Computed values

monoclinic Pd8HgGe2 (space group C2/m) / r2SCAN / density of states within about 0.4 eV of the Fermi level 0.385 states/eV per atom
A15 W3Si, neutral H interstitial (H(i)), periodic cell with 32 atoms / HSE06 / density of states within about 0.4 eV of the Fermi level 0.353 states/eV per atom
ZrTiO2 (space group P321) / AM05 / density of states within about 0.4 eV of the Fermi level 0.221 states/eV per atom / energy of mixing from TiO and ZrO in the P-62m structure 37.60 meV/atom
rhombohedral Sc4AgCu2Zn (space group R-3m), neutral Zn antisite on the Ag site (ZnAg), periodic cell with 32 atoms / r²SCAN+SOC / density of states within about 0.4 eV of the Fermi level 0.744 states/eV per atom
Zr3InC (space group Pm-3m), Nb substituting for Zr, 16.7% Nb / LDA / density of states within about 0.4 eV of the Fermi level 0.572 states/eV per atom
trigonal Ni5Cu7 (space group P3m1), (0001) plane strained biaxially by -1.2% / r2SCAN / density of states within about 0.4 eV of the Fermi level 0.727 states/eV per atom / largest spin moment on one atom 0.636 μB
trigonal Ga5AlN2Sb4 (space group P3m1) / TASK / density of states within about 0.4 eV of the Fermi level 0.103 states/eV per atom
Y2ScZn (space group P4mm), Ca substituting for Y (next to 1 Sc, 8 Y and 4 Zn), 1 in 16 / PBEsol / density of states within about 0.4 eV of the Fermi level 1.244 states/eV per atom
tetragonal Rh2PtIn (space group P4/mmm), Zn at the In position (ZnIn), substituted fraction x = 1/8 / PBEsol / density of states within about 0.4 eV of the Fermi level 0.924 states/eV per atom
monoclinic Au8Zn2Al (space group C2/m), -3% biaxial strain parallel to (100), zero out-of-plane strain / HSE06 / density of states within about 0.4 eV of the Fermi level 0.227 states/eV per atom
rhombohedral Mg3Ag4Al (space group R-3m), neutral Al antisite on the Ag site (AlAg) (next to 6 Ag, 1 Al and 7 Mg), periodic cell with 32 atoms / r2SCAN / density of states within about 0.4 eV of the Fermi level 0.237 states/eV per atom
rhombohedral LaRh2NiGa4 (space group R-3m), neutral vacancy on the La sublattice (VLa), periodic cell with 32 atoms / HSE12 / density of states within about 0.4 eV of the Fermi level 0.312 states/eV per atom
Ti5O9 (space group P-1), La substituting for Ti (site 6 of 6), 1 in 10 / r²SCAN+D3(BJ)-ATM / density of states within about 0.4 eV of the Fermi level 0.411 states/eV per atom / spin polarisation near the Fermi level 54.75 % / net spin moment of the cell 2.959 μB / largest spin moment on one atom 0.429 μB
rhombohedral La2PtAl (space group R3m), Ga at the Al position (GaAl), substituted fraction x = 1/8 / PBEsol / density of states within about 0.4 eV of the Fermi level 0.705 states/eV per atom
tetragonal ordered Zr0.875Ti0.125N (space group P4/mmm), neutral H interstitial (H(i)), periodic cell with 32 atoms / r²SCAN+SOC / density of states within about 0.4 eV of the Fermi level 0.326 states/eV per atom
orthorhombic Ti3Ta6Mo2W (space group Immm) / HSE06 / density of states within about 0.4 eV of the Fermi level 0.866 states/eV per atom / energy of mixing from TiTa2Mo and TiTa2W in the Immm structure 0.423 meV/atom